| Formula | Space group | Theory | Colour CIELAB (L*) | Colour CIELAB (a*) | Colour CIELAB (b*) | Colour CIELAB (C*) |
|---|---|---|---|---|---|---|
| tetragonal Ca$_{2}$CuAu$_{4}$Ga$_{3}$ | P$\bar{4}$m2 | r²SCAN | 86 | -1 | 5 | 5 |
| orthorhombic EuZrS$_{3}$ | Pnma | r²SCAN | 58 | 0.00 | -9 | 9 |
| tetragonal Cu$_{2}$NiGe | I4/mmm | r²SCAN | 82 | 0.00 | 5 | 5 |
| orthorhombic BaCuSb$_{2}$ | Cmcm | r²SCAN+rVV10 | 70 | 4 | -1 | 4 |